With r2SCAN, we obtain for monoclinic MgCu2GeTeSe3 (space group No. 8) a cell volume of 383.7 Å³ and a number of atoms in the cell of 16.
With LDA, we obtain for BiSb3P4Te4 (space group P1) a unit cell volume of 341.4 Å³ and a number of formula units Z of 1.